Computed values

| compound | symmetry | system | method | remark | result |
|---|---|---|---|---|---|
| SrCaPb | Pnma | under +3.6% shear between [010] and [001] | LDA | doubtful: the gap is so narrow that the bands may be inverted | electron effective mass 0.13 electron masses |
| CaZr2Rh3 | P4/mmm | - | r2SCAN | - | elastic constant (C11) 187 GPa; elastic constant (C12) 94.9 GPa; elastic constant (C13) 76.7 GPa; elastic constant (C33) 162 GPa; elastic constant (C44) 37.3 GPa; elastic constant (C66) 46.7 GPa |
| LaIrC2 | Amm2 | - | r2SCAN | - | electrons per atom (filled shells, C 2p) 3.1; band centre from the Fermi level (filled shells, C 2p) -5.22 eV |
| PtSi3As2 | P1 | hole transport | HSE06 with spin–orbit coupling | - | Seebeck coefficient at 300 K (doping 1e+18 per cm³) 479 μV/K; Seebeck coefficient at 300 K (doping 1e+19 per cm³) 291 μV/K; Seebeck coefficient at 300 K (doping 1e+20 per cm³) 140 μV/K; Seebeck coefficient at 300 K (doping 1e+21 per cm³) 41 μV/K |